* CuInTeS (0 1 0) surface (space group #9): HSE06, as a correction to r2SCAN+rVV10 surface ionisation energy by HSE06 at the most stable face 5.40 eV, surface electron affinity by HSE06 4.13 eV